| crystal | space group | functional | result |
|---|---|---|---|
| Co1 Cr2 Ga1 | Fm$\bar{3}$m, #225 | RPBE | volume of the unit cell (Z = 4) 210.6 Å³ |
| ZrAsS | Immm | r²SCAN | volume of the unit cell (12 atoms) 232.1 Å³ |
| O11 Ta2 W2 | R$\bar{3}$m, #166 | r²SCAN+rVV10 | volume of the unit cell (hexagonal axes, Z = 3) 689.0 Å³ |
| Pb3 Y5 | P6$_{3}$/mcm, #193 | PBE0 | volume of the unit cell 467.8 Å³; number of atoms in the cell 16 |
| Re1 Ta4 Te2 W1 | P4mm, #99 | r²SCAN+rVV10 | volume of the unit cell (Z = 1) 157.1 Å³ |
| B6 La2 Ni21 | Fm$\bar{3}$m, #225 | r²SCAN | volume of the unit cell (116 atoms) 1216 Å³ |
| Ag2 Bi1 Sb1 Se4 | P2/m, #10 | HSE06 | volume of the unit cell 195.3 Å³; number of formula units Z 1 |
| HgTe | F-43m | PBEsol | volume of the unit cell 278.1 Å³; number of formula units Z 4 |